Simulation summary

r²SCAN+rVV10 run on copper(II) selenide [P2₁/c] finished: mass that the first step takes up as O2 = 5.6 %